Pt₄Fe [I4/m] | SevenNet-l3i5 (machine-learned potential) | elastic constant C44: 72.79 GPa | Poisson's ratio (Hill average): 0.419 | longitudinal speed of sound in a polycrystal: 3.918 km/s | transverse speed of sound in a polycrystal: 1.464 km/s | elastic Debye temperature: 201.5 K
Be₃Cd₂O₅ [I-4m2] | MACE-MPA-0 (machine-learned potential) | elastic constant C44: 57.58 GPa | Poisson's ratio (Hill average): 0.322 | longitudinal speed of sound in a polycrystal: 6.503 km/s | transverse speed of sound in a polycrystal: 3.335 km/s | elastic Debye temperature: 512.6 K
PdCoTi₂ [P4/mmm] | MACE-MPA-0 (machine-learned potential) | elastic constant C44: 46.71 GPa | Poisson's ratio (Hill average): 0.372 | longitudinal speed of sound in a polycrystal: 4.919 km/s | transverse speed of sound in a polycrystal: 2.222 km/s | elastic Debye temperature: 306.9 K
LiNa₂P [P6₃/mmc] | PET-MAD-S 1.6+D3(BJ) (machine-learned potential) | elastic constant C44: 20.37 GPa | Poisson's ratio (Hill average): 0.188 | longitudinal speed of sound in a polycrystal: 6.062 km/s | transverse speed of sound in a polycrystal: 3.760 km/s | elastic Debye temperature: 460.0 K
In₂ZnMg₃ [P4/mmm] | MACE-MPA-0 (machine-learned potential) | elastic constant C44: 13.55 GPa | Poisson's ratio (Hill average): 0.352 | longitudinal speed of sound in a polycrystal: 3.538 km/s | transverse speed of sound in a polycrystal: 1.690 km/s | elastic Debye temperature: 202.8 K
Al₃IrHf₂ [R-3m] | MACE-MPA-0 (machine-learned potential) | elastic constant C44: 93.88 GPa | Poisson's ratio (Hill average): 0.269 | longitudinal speed of sound in a polycrystal: 4.997 km/s | transverse speed of sound in a polycrystal: 2.810 km/s | elastic Debye temperature: 362.5 K
InGaSSe [R3m] | DFT-PBEsol | elastic constant C44: 23.57 GPa | Poisson's ratio (Hill average): 0.303 | longitudinal speed of sound in a polycrystal: 3.818 km/s | transverse speed of sound in a polycrystal: 2.029 km/s | elastic Debye temperature: 243.7 K
SnZnCl₆ [R-3] | SevenNet-l3i5 (machine-learned potential) | elastic constant C44: 14.20 GPa | Poisson's ratio (Hill average): 0.304 | longitudinal speed of sound in a polycrystal: 3.674 km/s | transverse speed of sound in a polycrystal: 1.948 km/s | elastic Debye temperature: 225.0 K
Sn₄AuPt [P4/mmm] | PET-OMat-S (machine-learned potential) | elastic constant C44: 2.36 GPa | Poisson's ratio (Hill average): 0.467 | longitudinal speed of sound in a polycrystal: 2.795 km/s | transverse speed of sound in a polycrystal: 0.701 km/s | elastic Debye temperature: 81.62 K
Co₃V₂ [I4/mmm] | PET-OMat-S (machine-learned potential) | elastic constant C44: 95.88 GPa | Poisson's ratio (Hill average): 0.353 | longitudinal speed of sound in a polycrystal: 5.856 km/s | transverse speed of sound in a polycrystal: 2.793 km/s | elastic Debye temperature: 413.9 K
CrAu3 [I4/mmm] | SevenNet-l3i5 (machine-learned potential) | elastic constant C44: 23.72 GPa | Poisson's ratio (Hill average): 0.431 | longitudinal speed of sound in a polycrystal: 3.031 km/s | transverse speed of sound in a polycrystal: 1.057 km/s | elastic Debye temperature: 137.8 K
Al₇Nb₆ [R-3m] | SevenNet-l3i5 (machine-learned potential) | elastic constant C44: 44.76 GPa | highest zone-centre vibration of the computed cell: 577.2 cm⁻¹ | Poisson's ratio (Hill average): 0.337 | longitudinal speed of sound in a polycrystal: 6.331 km/s | transverse speed of sound in a polycrystal: 3.141 km/s | elastic Debye temperature: 411.4 K